BaCuSi2O6 in I41/acd, at 300 K by r2SCAN => cubic forces at classical thermal displacements percent of harmonic 14, four phonon percent of heat carrying phonons scattering 20, tunnelling percent of conductivity 39
Sr7Mn4O15 (strontium manganese oxide) in P2_1/c, monoclinic, at 300 kelvin by r2SCAN+U => cubic forces at classical thermal displacements percent of harmonic 14, four phonon percent of heat carrying phonons scattering 13, tunnelling percent of conductivity 34
CrCuO6Te in P4_2nm, tetragonal, at 300 kelvin by r2SCAN => cubic forces at classical thermal displacements percent of harmonic 15, four phonon percent of heat carrying phonons scattering 6, tunnelling percent of conductivity 3
scheelite-type O4SmV, at 600 kelvin by r2SCAN => cubic forces at classical thermal displacements percent of harmonic 20, four phonon percent of heat carrying phonons scattering 7, tunnelling percent of conductivity 14
Sr2MnHfO6 in C2/m, at 600 K by r2SCAN+U => cubic forces at classical thermal displacements percent of harmonic 19, four phonon percent of heat carrying phonons scattering 25, tunnelling percent of conductivity 27
GaCr5Se8 (gallium chromium selenide) in F-43m, cubic, at 600 kelvin by r2SCAN => cubic forces at classical thermal displacements percent of harmonic 26, four phonon percent of heat carrying phonons scattering 9, tunnelling percent of conductivity 5
DyP5 (dysprosium phosphide) in P2_1/m, monoclinic, at 600 kelvin by r2SCAN => cubic forces at classical thermal displacements percent of harmonic 23, four phonon percent of heat carrying phonons scattering 6, tunnelling percent of conductivity 4
AsNbO5 in P4/n, tetragonal, at 300 kelvin by r2SCAN => cubic forces at classical thermal displacements percent of harmonic 14, four phonon percent of heat carrying phonons scattering 6, tunnelling percent of conductivity 3